formula	symmetry	theory	result
ordered In0.5Al0.5P	I-42d	LAK	conventional cell volume (16 atoms) 375.7 Å³
Hf3Si2	P4/mbm	MS-PBEl	volume of the conventional unit cell (Z = 2) 178.4 Å³
KAlSeTe	I212121	DFT-PBEsol	conventional cell volume (Z = 4) 510.9 Å³
B8CdMg3	P6/mmm	DFT-r2SCAN	volume of the unit cell 119.1 Å³; number of formula units Z 1